optPBE-vdW gives Ta2MnAu9 (space group P4/mmm) a net spin moment of 0.42 μ_B/atom.

DFT-r2SCAN predicts that BeAg2GeTe4 (space group Ama2) (at the lattice parameters of BeAg2SnTe4) has a ⟨dNN⟩ of 2.606 angstrom and an average Ge-site bond length (4 nearest neighbors) of 2.681 angstrom.

DFT-r2SCAN gives the (01-13) surface plane of alpha-Zr2N2S an E_surf of 1.32 J/m^2.

DFT-r2SCAN gives RbNaLiTlF6 (space group C2/c) a self-trapped electron level depth of 3.47 eV, an energy gain on self-trapping of an excess electron of 1.50 eV and a self-trapping energy of a metal- or metalloid-centered electron polaron of 1.50 eV.

DFT-PBEsol predicts that InGaN2 (space group R-3m) has a lowest optical phonon frequency at Γ (imaginary shown as negative) of 128.8 cm-1, a mean phonon thermal conductivity κph at a temperature of 300 K of 4.959 W/mK, a basal-plane (⊥ c) lattice thermal conductivity at room temperature of 4.745 W/mK, a lattice thermal conductivity parallel to c (300 K) of 5.388 W/mK and an average lattice thermal conductivity of the isotopically pure crystal at room temperature of 4.967 W/mK.

DFT-r2SCAN gives Ni7AlP2 (space group I4/mmm) a volume per atom of 11.4 Å³ per atom.

r2SCAN+rVV10 gives MoO2F2 (space group Pmn21) (non-spin-polarized) a ρ_calc of 3.03 g cm⁻³ and a cohesive energy of 5.08 eV per atom. When MoO2F2 (phase not stated) is measured, the density is 3.494 g/cm³ (298 K).

DFT-HSE06 predicts that the point defect Sr(Hf) in HfZrO4 (space group Pc) (long-range-ordered alloy) has a (0/2-) thermodynamic transition level above the valence band edge of 1.19 eV and a (0/2-) thermodynamic transition level below the conduction band edge of 4.40 eV.

r2SCAN+rVV10 gives amorphous Al34Ti13Te53 oxide (remark: a learned potential made the glass) a specific heat capacity in the harmonic approximation at 500 K of 0.550 J g⁻¹ K⁻¹ and a specific heat capacity in the harmonic approximation at 600 K of 0.571 J g⁻¹ K⁻¹.

DFT-r2SCAN gives Pd4AgAu5 (space group P4/mmm) a mean atoms-in-molecules (AIM) basin volume for Pd of 15.1 Å³, a mean atoms-in-molecules (AIM) basin volume for Ag of 15.4 Å³ and a mean atoms-in-molecules (AIM) basin volume for Au of 17.9 Å³.

DFT-r2SCAN predicts that Pd2Cu2Ag7 (space group C2/m) has a Vzz at the Pd nucleus of -2.07 ×10²¹ V/m², a ηQ(Pd) of 0.48, a Pd quadrupolar coupling constant CQ (absolute value) of 33.1 MHz, a position of the highest-frequency peak in the palladium NQR spectrum of 9.54 MHz, a Vzz at the Cu nucleus of -1.92 ×10²¹ V/m² and a ηQ(Cu) of 0.54.

DFT-r2SCAN gives Ti3MnPd4 (space group P4/mmm) a logarithmic derivative of the magnetic moment with respect to volume of 1.70 and a bulk modulus of elasticity of 131 GPa.

DFT-r2SCAN gives PdCrIrO6 (space group P-31c) a density of states at the Fermi level with spin-orbit coupling of 0.29 per eV per atom.

r2SCAN and r2SCAN+rVV10 gives CaLaPTe (space group R3m) a high-frequency dielectric constant ε∞ of 8.33, a vibrational part of the static dielectric constant of 9.09, a refractive index of 2.89, an optical birefringence of 0.123, a below-bandgap Fresnel reflectance of 0.236 and an electronic polarizability volume of 20.2 Å³ per formula unit.

DFT-r2SCAN gives Zr3ZnC2 (space group P63/mmc) a CIELAB lightness L* of 66, an a* coordinate in CIELAB color space of 1, a CIE b* of -10 and a CIELAB chroma of 10.

DFT-r2SCAN predicts that a N(O)-P(Si) pair in alpha-quartz SiO2 (space group P3221) has an E_bind (positive means attraction) for (N(O)-P(Si))[+] formed from N(O)[0] + P(Si)[+] of 0.37 eV and an E_bind (positive means attraction) for (N(O)-P(Si))[0] formed from N(O)[-] + P(Si)[+] of 2.41 eV.

r2SCAN+U gives NiV(PO4)2 (space group P21/m) (calculated at 600 K) a lattice thermal conductivity κL of 4.9 W/mK, an isotopically pure lattice thermal conductivity of 4.9 W/mK, a lattice thermal conductivity at a grain size of 100 nm of 3.7 W/mK, a thermal diffusivity due to phonons of 1.5 mm²/s, a constant-volume heat capacity of 3.22 MJ/(m³ K) and an anharmonic phonon line width in % of frequency (heat-capacity-weighted average) of 3.0.

DD-RSH-CAM with spin-orbit coupling gives BiAl(BO3)2 (space group C2) a theoretical DD-RSH-CAM minimum direct gap minus fundamental gap of 0.25 eV.

Boltzmann equation in r2SCAN, with In's mass set to 27 gives In2Si2O7 (space group P21/c) (temperature: 300, mass of: In, mass: 27.0) a relative coherence contribution to the lattice thermal conductivity at room temperature (BTE, r2SCAN, one element's mass changed) of 6.94 %, a r2SCAN BTE 4ph share of heat-carrying phonon scattering at room temperature with mass substitution on one element of 8.2 %, a phonon MFP at 50% κL accumulation at room temperature from the r2SCAN BTE with the atomic mass of one element modified of 50.5 nm, a r2SCAN phonon thermal conductivity in the a direction at room temperature from Boltzmann transport theory with one element's mass artificially altered of 10.62 W/mK, a r2SCAN lattice thermal conductivity κ_lat in the b direction at room temperature from the Boltzmann transport equation with one element's mass altered of 9.02 W/mK and a κL along c at room temperature (r2SCAN BTE, mass of one atomic species changed) of 9.43 W/mK.

PET-OMat-S (machine-learned potential) predicts that RbIr3O6 (space group C2/m) (remark: without LO-TO splitting) has a highest Γ-point phonon frequency of 552 cm-1.

GW (G₀W₀@r2SCAN) gives Mg3ZnO4 (space group Pmmm) a theoretical minimum vertical gap between the valence and conduction bands of 6.46 eV, a Z factor at the valence band edge of 0.80, a QP renormalization factor Z_CBM of 0.85, a theoretical band-gap energy (incl. SOC) of 5.87 eV and a theoretical minimum direct band gap with spin-orbit coupling of 6.46 eV.

DFT-r2SCAN gives YBiV2O8 (space group I-4m2) a Fröhlich coupling constant α for electrons of 3.72, an electron polaron binding energy Ep of 203 meV, an electron polaron mass of 3.7 mₑ, a valence-band Fröhlich constant of 3.50, a stabilisation energy of the hole polaron of 190 meV and a m_pol (holes) of 3.0 mₑ.

DFT-r2SCAN predicts that wollastonite (CaSiO3) (space group P-1) has an energy above the convex hull of 0.0 meV/atom, a cohesive energy of 6.33 eV per atom and a ρ_calc of 2.91 g cm⁻³. In the lab, it shows a density of 2.909 g/cm³ (wollastonite, at STP).

DFT-r2SCAN predicts that LaHfSn (space group P4/nmm) has a product of resistivity and electron mean free path along the least favourable axis of 167 ×10⁻¹⁶ Ω m² and a spin polarization of the current of 31 %.

DFT-HSE06 predicts that C13H17NO3S3 (space group P-1) has a theoretical minimum vertical gap between the valence and conduction bands of 3.60 eV and a theoretical band-gap energy (incl. SOC) of 3.58 eV.

DFT-r2SCAN gives orthorhombic NiSi (space group Pnma) a room-temperature resistivity of 9.1 μΩ·cm. Measurements on it find a resistivity of 14 μΩ cm.

DFT-r2SCAN predicts that Mo3Al8 (space group C2/m) has a per-atom electron population of the occupied Mo(4d) states of 5.8, an occupied Mo 4d band centre relative to EF of -2.20 eV, a per-atom electron population of the occupied Al(3p) states of 2.1 and an occupied Al 3p band centre relative to EF of -3.96 eV.

DFT-r2SCAN predicts that AgGeSbO5 (space group C2/c) has an energy above the convex hull of 17 meV/atom, a cohesive energy of 4.32 eV per atom, a ρ_calc of 6.24 g cm⁻³ and an E_form (SOC) of -1.377 eV per atom.

r2SCAN, quasi-harmonic to first order gives Y3Cu5 (space group Cmcm) an αV/3 at room temperature (r2SCAN) of 16.32 ppm/K, a r²SCAN mean coefficient of linear thermal expansion (CLTE) between 300 and 1000 K of 16.8 ppm/K, a r2SCAN-calculated mean Grüneisen constant at room temperature of 1.65 and a thermal pressure coefficient αK_T at room temperature calculated with r²SCAN of 3.56 MPa/K.

DFT-HSE06 gives a neutral Hg interstitial in Hg8STe7 (space group Fmm2) (32-atom cell) a theoretical max. energy gap near EF of 0.491 eV and a theoretical energy gap between occupied and unoccupied states of 0.491 eV.

r2SCAN+rVV10 predicts that Rb2NbI2Cl4 (space group Fmmm) has a maximum integrated spin magnetization within an atomic sphere of 0.61 μ_B.

DFT-r2SCAN predicts that MgCd2ZnO4 (space group Imma) has a maximum phonon frequency of 540 cm-1, a highest zone-center longitudinal optical phonon frequency of 540 cm-1, a mean phonon frequency of 271 cm-1, a Debye temperature from the mean phonon frequency of 520 K, a largest gap in the phonon spectrum of 0 cm-1 and a zero-point vibrational energy of 50.4 meV/atom.